{"compound": "C12H7BrN2O2S", "space_group": "P-1", "method": "r2SCAN+rVV10", "average Bader volume per C atom [Å3]": 9.3, "average Bader volume per H atom [Å3]": 6.3, "average Bader volume per O atom [Å3]": 18.6, "average Bader volume per N atom [Å3]": 14.1, "average Bader volume per S atom [Å3]": 23.5, "average Bader volume per Br atom [Å3]": 34.2}
{"compound": "ZnMnF4 (zinc manganese fluoride)", "space_group": "P21/c", "system": "at 300 K", "method": "r2SCAN+U", "lattice thermal conductivity [W/m·K]": 5.5, "κL (isotopically pure) [W/m·K]": 5.5, "lattice thermal conductivity at a grain size of 100 nm [W/m·K]": 4.5, "lattice thermal diffusivity [mm²/s]": 1.9, "heat capacity at constant volume (Cv) [MJ/(m³ K)]": 2.94, "heat-capacity-weighted anharmonic phonon linewidth as a percentage of frequency": 3.7}
{"compound": "NiPdTe3 (nickel palladium telluride)", "space_group": "Pm", "method": "DFT-r2SCAN", "Ni–Te nearest-neighbor distance [Å]": 2.50, "Pd–Te nearest-neighbor distance [Å]": 2.62}
{"compound": "ZrCoSi3 (zirconium cobalt silicide)", "space_group": "Cmmm", "method": "DFT-PBEsol", "formation energy from the elements [eV/atom]": -0.75}
{"compound": "Pt-Sn compound PtSn4", "space_group": "Ccce", "method": "TM", "near-Fermi-level density of states (DOS, window half-width ≈ 0.2 eV) [states/eV per atom]": 0.316}
{"compound": "Eu2Zn2GeSi", "space_group": "P-6m2", "method": "DFT-r2SCAN", "magnetic moment [μ_B/atom]": 2.34}
{"compound": "Mg-Ir-Bi compound MgIrBi", "space_group": "F-43m", "method": "DFT-r2SCAN", "unscreened Drude ħω_p [eV]": 5.63, "lowest-energy plasmon [eV]": 14.34, "Q_LSP (−ε′/ε″) at 633 nm": 0.22, "percentage of solar radiation absorbed by an opaque slab [%]": 41, "visible light transmittance of a 10 nm film [%]": 32, "mean imaginary dielectric constant ε₂ due to interband transitions at wavelengths of 800 to 2500 nm": 21}
{"compound": "CeHf3O8 (cerium hafnium oxide)", "space_group": "P1", "method": "DFT-r2SCAN", "bulk elastic modulus [GPa]": 211}